Computed values

[r²SCAN] Pd3Se (space group Cmcm): incompressibility = 112 GPa
[r2SCAN with spin–orbit coupling] AgP2 (space group P2_1/c) (remark: The undoped crystal's own electrons and holes change the coefficient by 10 μV/K or more up to 10¹⁸ per cm³ at 900 K, and the second set's often at heavier doping and lower temperature too. Those values hang on the gap, and on giving electrons and holes the same relaxation time. r2SCAN usually makes a gap too narrow. HSE06 gives these bands a gap of 1.23 eV): undoped thermopower at 600 K with ∇T along the direction of best electrical conduction = 225 uV/K, undoped thermopower at 900 K with ∇T along the direction of best electrical conduction = 160 uV/K, thermopower S at 600 K (undoped, direction of second-highest electrical conductivity) = 134 uV/K, thermopower S at 900 K (undoped, direction of second-highest electrical conductivity) = 86 uV/K, zero-doping Seebeck coefficient at 600 K in the third most conductive principal direction = -322 uV/K, zero-doping Seebeck coefficient at 900 K in the third most conductive principal direction = -124 uV/K
[r²SCAN] Lu2CoGa8 (space group P4/mmm): unscreened free-carrier plasma energy ħω_p = 5.24 eV, minimum unscreened plasma energy over polarizations = 3.49 eV, lowest plasmon excitation energy = 14.99 eV, quasi-static Q_LSPR (−ε1/ε2) at 633 nm = 0.06, total solar absorptance of an opaque surface = 35 %, VLT (10 nm film) = 14 %
[r²SCAN] AlNbO4 (space group Pbcn): constant-volume specific heat (Cv, 298 K) = 0.570 J g⁻¹ K⁻¹
[r2SCAN with spin–orbit coupling] TaFeP (space group Pnma) (remark: The undoped crystal's own electrons and holes change the coefficient by 10 μV/K or more up to 10²¹ per cm³ at 300 K, up to 10²¹ at 600 K and up to 10²¹ at 900 K, and the second set's often at heavier doping and lower temperature too. Those values, of which some even have their sign reversed, hang on the overlap, and on giving electrons and holes the same relaxation time. r2SCAN can close a real gap. HSE06 gives these bands no gap): undoped electrical conductivity over relaxation time along the a axis at 300 K = 50 ×10¹⁸ per Ω m s, undoped electrical conductivity over relaxation time along the a axis at 600 K = 49 ×10¹⁸ per Ω m s, undoped electrical conductivity over relaxation time along the a axis at 900 K = 48 ×10¹⁸ per Ω m s, intrinsic σ/τ along b at 300 K = 84 ×10¹⁸ per Ω m s, intrinsic σ/τ along b at 600 K = 85 ×10¹⁸ per Ω m s, intrinsic σ/τ along b at 900 K = 89 ×10¹⁸ per Ω m s
[r²SCAN] R-Nb2O5 (space group C2/m), -3% strain along the [001] axis, no transverse cell relaxation (remark: doubtful): lowest ω_opt(Γ) (< 0 if imaginary) = 74.24 cm^-1
[r2SCAN+rVV10] ordered HgTe0.5S0.5 (space group R3m): incompressibility = 47 GPa
[r²SCAN] SrGa2As2 (space group P2/m): largest ωLO among the polar modes = 281 cm^-1